Crystal	Symmetry	System	Method	Remark	Result
Ti5Sn	Cmmm	temperature: 300	Boltzmann equation in PET-OMat, on a structure that the potential relaxed and DFT didn't	without scattering by electrons or spins; metallic, and in good metals electrons carry most of the heat; the lattice part leaves out scattering by electrons, so may be too high	mean lattice thermal conductivity at 300 K by the Boltzmann equation in a learned potential 5.70 W/(m K); lattice thermal conductivity in its best direction at 300 K by the Boltzmann equation in a learned potential 6.90 W/(m K); lattice thermal conductivity in its worst direction at 300 K by the Boltzmann equation in a learned potential 3.49 W/(m K); ratio of the best direction's lattice thermal conductivity to the worst's at 300 K by the Boltzmann equation in a learned potential 1.98; mean lattice thermal conductivity with one isotope of each element at 300 K by the Boltzmann equation in a learned potential 5.82 W/(m K); lattice thermal conductivity along a at 300 K by the Boltzmann equation in a learned potential 6.69 W/(m K)
lanthanum copper oxide (LaCuO3)	Pnma	temperature: 300	Boltzmann equation in PET-MAD, on a structure that the potential relaxed and DFT didn't	-	mean lattice thermal conductivity at 300 K by the Boltzmann equation in a learned potential 6.07 W/(m K); lattice thermal conductivity in its best direction at 300 K by the Boltzmann equation in a learned potential 8.31 W/(m K); lattice thermal conductivity in its worst direction at 300 K by the Boltzmann equation in a learned potential 4.87 W/(m K); ratio of the best direction's lattice thermal conductivity to the worst's at 300 K by the Boltzmann equation in a learned potential 1.71; mean lattice thermal conductivity with one isotope of each element at 300 K by the Boltzmann equation in a learned potential 6.10 W/(m K); mean width of the phonons, as a share of their frequency, at 300 K by the Boltzmann equation in a learned potential 1.87 %